Within r2SCAN meta-GGA, rhombohedral Na2CaPbF6 (R3) is found to have an atomic volume of 15.2 Å^3/atom.
cubic Ta3In (Pm-3n) was studied in r2SCAN meta-GGA, where its atomic volume equals 18.6 Å^3/atom.
Within BEEF-vdW, orthorhombic GaAl2BSb4 (Pmm2) is found to have an atomic volume of 27.3 Å^3/atom.
Zn2Hg2SSe3 (P3m1) was studied in HSE06 hybrid DFT, where its atomic volume equals 25.4 Å^3/atom.